Computed values

WVSTe3 (space group P3m1) by SCAN (remark: another spin order may be lower) => net moment 0.99 μB/formula unit
monoclinic MgMnS2 (space group Cm) by HSE (remark: not the ground state) => net magnetisation 5.0 μB per formula unit
BaVS3 (space group Cmc21) by HSE03 (remark: other calculations of this phase find no net moment) => total spin moment per formula unit 0.99 μB
hexagonal MnV3Se8 (space group P63mc) by r²SCAN => total magnetic moment 6.09 μB/formula unit
cubic Fe12ThO20 (space group F23) by r²SCAN => total magnetic moment 0.00 μB per formula unit
Ag2ZnSiO4 (space group Pc) by r²SCAN => total magnetic moment per formula unit 0.00 μB
tetragonal Sr2ZrVO6 (space group P4/mmm) by WC (remark: another spin order may be lower) => magnetic moment per formula unit 1.00 μB
tetragonal Ba7AgBi2O2 (space group I4/mmm) by r2SCAN+rVV10 => net magnetisation 0.00 μB per formula unit
hexagonal UIr3B2 (space group P6/mmm) by r²SCAN => net magnetic moment 0.00 μB per formula unit
tetragonal Mo2Ag2NiAl3 (space group P4mm) by GGA-PBEsol (remark: another spin order may be lower) => total spin moment per formula unit 0.99 μB
orthorhombic NiSn2 (space group Pnnm) by r²SCAN => net moment per formula unit 0.00 μB
orthorhombic HfIr (space group Cmcm) by r²SCAN => total magnetic moment 0.00 μB per formula unit
orthorhombic LaPt2Ga (space group Cmcm) by GGA-PBE => magnetic moment per formula unit 0.00 μB
orthorhombic Pt3Ga2Si4 (space group Imm2) by r²SCAN => magnetic moment per formula unit 0.00 μB
BaMgMnBi2 (space group P-3m1) by r²SCAN => magnetic moment per formula unit 0.00 μB
LaFeMnSi2 (space group F222) by GGA-PBEsol (remark: another spin order may be lower) => net moment m per formula unit 2.53 μB
tetragonal Hg2Cd2ZnSe5 (space group I-4m2) by r²SCAN => magnetic moment 0.00 μB per formula unit
orthorhombic RhCoAs (space group Pnma) by GGA-PBE => net moment 0.37 μB/formula unit
orthorhombic ruthenium tetraboride (RuB4) (space group Pnnm) by r2SCAN+rVV10 => magnetic moment 0.00 μB per formula unit
Mn2Pt2SnSb (space group R3m) by GGA-PBE (remark: another spin order may be lower) => magnetic moment 7.83 μB/formula unit
rhombohedral NiMoF6 (space group R-3) by PBEsol0 => net moment per formula unit 0.00 μB
rhombohedral ScZrTa3WC4 (space group R3m) by r²SCAN => net moment 0.00 μB/formula unit
tetragonal Sb2CoNiO6 (space group P4mm) by BLYP (remark: another spin order may be lower) => magnetic moment 1.11 μB per formula unit
orthorhombic Na2(NO3)Br (space group Pnma) by r2SCAN+rVV10 => magnetic moment per formula unit 0.00 μB